DFT results

[r²SCAN] LaPd4Te2 (P4_2/mnm): average Bader volume of La = 22.0 Å3, average Bader volume of Pd = 18.1 Å3, average Bader volume of Te = 23.8 Å3
[r²SCAN] ordered CaMg0.5Zn1.5Al2 (P-4m2): interband part of Im ε(ω) at a photon energy of 3 eV = 17, interband part of Im ε(ω) at a photon energy of 5 eV = 4.2
[r2SCAN+rVV10] melt-quenched amorphous arsenic-tellurium-selenium (39 at.% As, 9 at.% Te and 52 at.% Se) (remark: a learned potential made the glass; this method failed its lab check; its conductivities tend to be low): kAF (T = 300 K) = 0.149 W m⁻¹ K⁻¹, thermal diffusivity a (T = 300 K) = 0.110 mm²/s
[r2SCAN+rVV10] Rb2RhCl4F2 (C2/m): E_hull = 34 meV per atom, E_coh per atom = 3.43 eV per atom, calculated density = 3.49 g/cm³